SrHf(BO₃)₂ [R3̄]; r²SCAN+U ΔSCF; Eu²⁺ Stokes shift 0.26 eV